When Fe2SiO4 (Pnma) is measured, the standard entropy is 35.45 cal/(mol K) (fayalite, 298.15 K). We ran r²SCAN+U on Fe2SiO4 in Pnma and found that its vibrational entropy at 50 K is 5.6 J/(mol K), its vibrational entropy at 100 K is 28.0 J/(mol K), its vibrational entropy at 200 K is 79.8 J/(mol K), its vibrational entropy at 298 K is 125.3 J/(mol K), its vibrational entropy at 600 K is 225.4 J/(mol K) and its vibrational entropy at 1000 K is 308.7 J/(mol K).